DFT-PBEsol predicts that the Mg-Ni-Ir compound Mg<sub>2</sub>NiIr (space group Fm-3m) has a wavenumber of the lowest-lying optical phonon at the Brillouin zone centre (negative if imaginary) of 144.3 cm^-1, a mean linear thermal expansivity at 300 K of 12.52 ×10⁻⁶ K⁻¹, a Grüneisen constant γ at 300 K of 1.785, a C<sub>P</sub>(T = 300 K) of 93.12 J/(mol K) and an entropy S at T = 298.15 K of 119.68 J/(mol K).
DFT (r2SCAN) gives the Sc-Hf-Ir compound ScHfIr (space group Pnma) an energy above the ground-state hull of 0.0 meV per atom, a cohesive energy of 6.71 eV per atom, a D(E<sub>F</sub>) of 0.88 per eV per atom, a band-structure Sommerfeld coefficient γ<sub>band</sub> of 6.24 mJ/(mol K²), a ρ of 11.5 g/cm³ and a formation energy per atom including spin-orbit coupling of -0.875 eV per atom.
DFT (r2SCAN) predicts that tungsten iron boride (WFeB<sub>4</sub>) (space group P-6m2) has an energy above the ground-state hull of 113 meV per atom, a cohesive energy of 6.42 eV per atom, a D(E<sub>F</sub>) of 0.22 per eV per atom, a band-structure Sommerfeld coefficient γ<sub>band</sub> of 3.12 mJ/(mol K²), a ρ of 8.97 g/cm³ and a formation energy per atom including spin-orbit coupling of -0.177 eV per atom.
r2SCAN+rVV10 predicts that Rb3Pb2CeSe6 (space group C2/m) has an energy above the ground-state hull of 33 meV per atom, a cohesive energy of 3.69 eV per atom, a D(E<sub>F</sub>) of 0.56 per eV per atom, a band-structure Sommerfeld coefficient γ<sub>band</sub> of 15.8 mJ/(mol K²), a ρ of 5.54 g/cm³ and a formation energy per atom including spin-orbit coupling of -1.215 eV per atom.
DFT (r2SCAN) gives HfTi2Rh (space group Immm) an energy above the ground-state hull of 24 meV per atom, a cohesive energy of 5.77 eV per atom, a D(E<sub>F</sub>) of 0.77 per eV per atom, a band-structure Sommerfeld coefficient γ<sub>band</sub> of 7.24 mJ/(mol K²), a ρ of 9.18 g/cm³ and a formation energy per atom including spin-orbit coupling of -0.486 eV per atom.
r2SCAN, harmonic, at constant volume gives Sr<sub>23</sub>SiO<sub>24</sub> (space group Pm) a harmonic heat capacity at 298 K by r2SCAN of 1066 J/(mol K).
DFT (r2SCAN) gives strontium feldspar (Al<sub>2</sub>SrSi<sub>2</sub>O<sub>8</sub>) a vibrational entropy at 50 K of 18 J/(mol K), a vibrational entropy at 100 K of 58 J/(mol K), a vibrational entropy at 200 K of 142 J/(mol K), a vibrational entropy at 298 K of 216 J/(mol K), a vibrational entropy at 600 K of 389 J/(mol K) and a vibrational entropy at 1000 K of 540 J/(mol K).
DFT (r2SCAN) gives the La-Rh-Al compound LaRhAl<sub>11</sub> (space group C2/m) an energy above the ground-state hull of 35 meV per atom, a cohesive energy of 4.10 eV per atom, a D(E<sub>F</sub>) of 0.37 per eV per atom, a band-structure Sommerfeld coefficient γ<sub>band</sub> of 11.3 mJ/(mol K²) and a ρ of 4.01 g/cm³.
PBEsol+DMFT predicts that lanthanum nickel aluminum germanide (La<sub>2</sub>NiAl<sub>4</sub>Ge<sub>2</sub>) (space group I4/mmm) ((100) in-plane biaxial strain of -1.2%) has an electronic heat capacity coefficient of 8.559 mJ/(mol K²).
DFT (r2SCAN) gives Na2MnV2Se6 (space group C2/m) an energy above the ground-state hull of 0.0 meV per atom, a cohesive energy of 3.75 eV per atom, a D(E<sub>F</sub>) of 0.13 per eV per atom, a band-structure Sommerfeld coefficient γ<sub>band</sub> of 3.3 mJ/(mol K²) and a ρ of 4.59 g/cm³.
PBEsol+DMFT predicts that TiTaB2 (space group Amm2) has an electronic heat capacity coefficient of 3.940 mJ/(mol K²).
DFT (r2SCAN) gives TaBO<sub>4</sub> (space group I4<sub>1</sub>/amd) a constant-volume heat capacity (Cv, 50 K) of 6.0 J/(mol K), a constant-volume heat capacity (Cv, 100 K) of 24.6 J/(mol K), a constant-volume heat capacity (Cv, 200 K) of 61.2 J/(mol K), a constant-volume heat capacity (Cv, 298 K) of 88.8 J/(mol K), a constant-volume heat capacity (Cv, 600 K) of 127.2 J/(mol K) and a constant-volume heat capacity (Cv, 1000 K) of 140.4 J/(mol K).
DFT (r2SCAN) predicts that the Au-Al-Sn compound Au<sub>5</sub>AlSn (space group C2/c) has an energy above the ground-state hull of 91 meV per atom, a cohesive energy of 3.52 eV per atom, a D(E<sub>F</sub>) of 0.31 per eV per atom, a band-structure Sommerfeld coefficient γ<sub>band</sub> of 5.18 mJ/(mol K²), a ρ of 13.64 g/cm³ and a formation energy per atom including spin-orbit coupling of -0.099 eV per atom.
PET-OMat, harmonic, at constant volume, on a structure that the potential relaxed and DFT didn't predicts that barium manganese selenide (BaMn<sub>3</sub>Se<sub>4</sub>) (space group P3<sub>1</sub>21) has a MLIP harmonic C<sub>V</sub>(298 K) of 192.0 J/(mol K).
r2SCAN+U gives MnSeO<sub>3</sub> (space group P2<sub>1</sub>/c) a vibrational entropy at 50 K of 13.5 J/(mol K), a vibrational entropy at 100 K of 39.0 J/(mol K), a vibrational entropy at 200 K of 84.5 J/(mol K), a vibrational entropy at 298 K of 120.5 J/(mol K), a vibrational entropy at 600 K of 195.5 J/(mol K) and a vibrational entropy at 1000 K of 256.5 J/(mol K).
DFT (r2SCAN) predicts that zirconium iron silicide (Zr<sub>4</sub>FeSi) (space group P4/mcc) has an energy above the ground-state hull of 78 meV per atom, a cohesive energy of 5.73 eV per atom, a D(E<sub>F</sub>) of 0.58 per eV per atom, a band-structure Sommerfeld coefficient γ<sub>band</sub> of 8.16 mJ/(mol K²) and a ρ of 6.43 g/cm³.